monoclinic gadolinium molybdate [No. 15], (11-1) face by HSE06, as a correction to r2SCAN (remark: about 0.7 eV less on a face of like energy) => surface electron affinity by HSE06 4.87 eV, surface ionisation energy by HSE06 9.56 eV